Computed values

With HSE06, we obtain for a complex of a Mg substitutional on In and a Sn substitutional on In in InP a pairing energy (positive means attraction) for Fermi level at the valence band maximum of 0.30 eV, a pairing energy (positive means attraction) for Fermi level in the middle of the gap of 0.30 eV, a pairing energy (positive means attraction) for Fermi level at the conduction band minimum of 0.30 eV and a pairing energy (positive means attraction) for neutral pair from neutral constituents of 1.65 eV.
With r2SCAN, we obtain for post-aragonite SrCO3 (space group Pmmn) an electron occupation of the 2p subshell per carbon atom of 1.4, an occupied C 2p band centre relative to the VBM of -6.16 eV, an electron occupation of the 2p subshell per oxygen atom of 4.9 and an occupied O 2p band centre relative to the VBM of -3.22 eV.
Calculations on CaZrO3 (space group Pnma) with r2SCAN yield a Vzz at the Ca nucleus of 2.82 ×10²¹ V/m², a (Vxx − Vyy)/Vzz at the Ca site of 0.86, a Ca quadrupolar coupling constant CQ (absolute value) of 2.78 MHz, a max. NQR freq. (Ca) of 0.548 MHz, a Vzz at the Zr nucleus of 5.07 ×10²¹ V/m² and a (Vxx − Vyy)/Vzz at the Zr site of 0.49.
With HSE06, we obtain for a Li substitutional on Hg in Mg2HgTe3 (space group Cc) a (0/1-) level relative to the valence band maximum of 0.08 eV and a (0/1-) level's depth below the conduction band minimum of 2.00 eV.
With r2SCAN, we obtain for PdIn (space group Pm-3m) (remark: without LO-TO splitting) a highest Γ-point phonon frequency of 140 cm-1.
Experimentally, Y3Fe5O12 (Ia-3d) has a Curie temperature of 560 K (ferrimagnet). Experimentally, Y3Fe5O12 (amorphous) has a Curie-Weiss temperature of -523 K (flash evaporated, susceptibility). Calculations on Y3Fe5O12 (space group Ia-3d) with r2SCAN yield a Curie temperature TC of 582 K, a magnetic ordering temperature in the mean-field approximation of 921 K, a Weiss constant θ of -1040 K, a spin-wave stiffness coefficient of 833 meV Å² and an Aex of 7.0 pJ/m.
Calculations on C13H17NO3 (space group P-1) with r2SCAN+rVV10 yield a stiffness coefficient c11 of 24.2 GPa, a stiffness coefficient c12 of 9.2 GPa, a stiffness coefficient c13 of 11.0 GPa, a stiffness coefficient c22 of 19.2 GPa, a stiffness coefficient c23 of 10.0 GPa and a stiffness coefficient c33 of 20.4 GPa.
Calculations on Ba2ZnO2F2(105) (space group I4/mmm) (top layer a half-occupied layer of O, then BaF) with r2SCAN yield a γ_surf of 0.62 J/m2.
Calculations on RhPb2 (space group I4/mcm) with HSE06 yield a lowest zone-center optical phonon frequency (negative if imaginary) of 66.44 cm-1.
Calculations on Mn4CoAl5 (space group P4/mmm) (biaxially strained by +1% in the (001) plane) with SCAN yield a calculated E_gap of 0.00 eV.
With r2SCAN with HSE06 band edges, we obtain for a Bi vacancy in Bi3ScO6 (space group R-3) (at the chemical potential limit most favorable to the defect) a defect formation enthalpy with the Fermi energy at midgap of 0.47 eV.
With r2SCAN+rVV10 shifted to the HSE06 gap, we obtain for C11H12CoN2O4 (space group P-1) a long-wavelength refractive index of 1.66, an ion-clamped dielectric constant of 2.76, a refractive index n (λ = 589 nm) of 1.68, a zero-frequency electronic birefringence Δn(0) of 0.093, a birefringence (λ = 589 nm) of 0.102 and an Abbe number Vd of 47.
Calculations on forsterite (Mg2SiO4) (temperature: 300, mass of: O, mass: 79.0) with Boltzmann equation in r2SCAN, with O's mass set to 79 yield a relative coherence contribution to the lattice thermal conductivity at room temperature (BTE, r2SCAN, one element's mass changed) of 5.32 %, a r2SCAN BTE 4ph share of heat-carrying phonon scattering at room temperature with mass substitution on one element of 4.5 %, a κ-weighted median phonon MFP at room temperature with mass substitution on one element (Boltzmann transport, r2SCAN meta-GGA) of 35.5 nm, a κL along a at room temperature (BTE, r2SCAN, one element's mass modified) of 4.11 W m⁻¹ K⁻¹, a κL along b at room temperature (r2SCAN, phonon BTE, modified mass for one element) of 6.80 W m⁻¹ K⁻¹ and a κL along c at room temperature (r2SCAN BTE, mass of one atomic species changed) of 8.93 W m⁻¹ K⁻¹.
Calculations on AmI3 (space group P63/m) with PBEsol yield a largest atomic spin magnetic moment of 6.154 μB.
With LDA, we obtain for GeMo3C3Sn (space group Amm2) an electronic DOS in a window of about ±0.2 eV centered on the Fermi energy of 0.394 states/eV per atom.
Calculations on TiZn3 on AlN(0001) with r2SCAN yield an interfacial energy γ of 1.66 J/m2.